## In3TeSeS (P3m1), neutral S vacancy (site 1 of 2), 36-atom cell
GW (G0W0@r2SCAN) results
calculated widest gap near the Fermi level: 0.785 eV
calculated gap between filled and empty levels: 0.785 eV

## cesium lithium sulfate (Pnma, orthorhombic), substitutional N impurity at the O site, site 4c at 0.27 0.25 0.73
r2SCAN with HSE06 band edges results
remark: The perfect crystal gains by a distortion that a defect or a carrier set off in another calculation, so it is probably unstable at 0 K, and these numbers are for the undistorted form
zero phonon line (electron capture at charge 0): 3.83 eV
relaxation energy (electron capture at charge 0): 1.54 eV
mean phonon energy (electron capture at charge 0): 87 meV
classical barrier to nonradiative capture (electron capture at charge 0): 0.85 eV
emission peak if radiative (electron capture at charge 0): 2.29 eV
emission width at 300 K (electron capture at charge 0): 0.89 eV

## monoclinic zirconia, substitutional Y impurity at the Zr site adjacent to a substitutional Sc impurity at the Zr site
PBE0 results
remark: the host may rearrange around Sc_Zr–Y_Zr(0)
transition level above valence band (0/-2): 1.67 eV

## Ta2Sc4C5 (P-3m1, trigonal)
r2SCAN, for its lowest face results
surface energy: 1.21 J/m²
work function: 3.77 eV

## MoCu2Cl6 (R-3, rhombohedral), +0.75% biaxial strain in the (0001) plane
DFT-LDA results
net magnetic moment: 0.22 μB/atom

## Ni4Ti3Sb4 (I-42m, tetragonal)
r2SCAN meta-GGA results
energy above hull: 0.0 meV/atom
cohesive energy: 4.52 eV/atom
density: 7.16 g/cm³
formation energy with spin-orbit coupling: -0.626 eV/atom

## (010) CuCoMnGe2 surface (Pmma, orthorhombic)
DFT (PBEsol) results
surface energy: 1.61 J/m2

## Sr2BaSi3O9 (P-1, triclinic), hole carriers
r2SCAN with spin–orbit coupling results
highest power factor over relaxation time (300 K): 10 ×10¹⁰ W/(m K² s)
highest power factor over relaxation time (600 K): 9.0 ×10¹⁰ W/(m K² s)
highest power factor over relaxation time (900 K): 7.1 ×10¹⁰ W/(m K² s)

## Ba3Mg3In2Ga (P-62m)
r2SCAN meta-GGA results
density of states within about 0.2 eV of the Fermi level: 0.865 states/eV per atom

## Al2Ni4Y3 (C2/m, monoclinic)
r2SCAN meta-GGA results
volume: 17.9 Å³/atom

## wurtzite-derived zinc silicon nitride, N monovacancy, site 4a at 0.11 0.15 0.41, in the growth that favours it most
r2SCAN with HSE06 band edges results
remark: further charges may be stable
formation energy with Fermi level at valence band top (charge -3): 18.00 eV

## SnBa4P (P4/mmm, tetragonal)
r2SCAN meta-GGA results
reflectance (450 nm): 36 %
reflectance (550 nm): 33 %
reflectance (633 nm): 31 %
reflectance (650 nm): 31 %

## MgSr2Cl6 (C2/m, monoclinic)
PET-OMat-S (machine-learned potential) results
formation energy: -2.39 eV/atom

## SnGe2Te3 (P3m1, trigonal), neutral Ge monovacancy (site 2 of 2), 24-atom cell
HSE06 hybrid DFT results
calculated widest gap near the Fermi level: 0.606 eV
calculated gap between filled and empty levels: 0.000 eV

## PdIrTi2 (P4/mmm, tetragonal)
r2SCAN meta-GGA results
remark: metallic, and in good metals electrons carry most of the heat
bulk over shear modulus: 2.54
longitudinal sound speed: 5.28 km/s
transverse sound speed: 2.69 km/s
mean sound speed: 3.01 km/s
Debye temperature: 362 K
minimum lattice thermal conductivity: 0.97 W/(m K)

## MgSiO3 (Pbcn)
r2SCAN meta-GGA results
net magnetic moment: 0.00 μB/atom